Simulation summary

r2SCAN run on Cu₃BS₄ (P-43m, #215) finished: width of the clear window above the lowest plasmon = 0.00 eV, width of the hyperbolic range of photon energy = 0.00 eV, chroma C* = 33, lightness L* = 48, redness a* = 29, yellowness b* = 16
r2SCAN run on Fe4AlSi3 (P4/mmm) finished: width of the clear window above the lowest plasmon = 0.00 eV, width of the hyperbolic range of photon energy = 0.00 eV, chroma C* = 8, lightness L* = 75, redness a* = -6, yellowness b* = 4.6
r2SCAN run on ZnIn5Sn2O12 (I212121) finished: width of the clear window above the lowest plasmon = 3.00 eV, width of the hyperbolic range of photon energy = 0.00 eV, chroma C* = 14, lightness L* = 25, redness a* = -4, yellowness b* = -13
r2SCAN run on HfTe2 (P-3m1) finished: width of the clear window above the lowest plasmon = 0.40 eV, width of the hyperbolic range of photon energy = 0.10 eV, chroma C* = 26, lightness L* = 72, redness a* = 3, yellowness b* = 26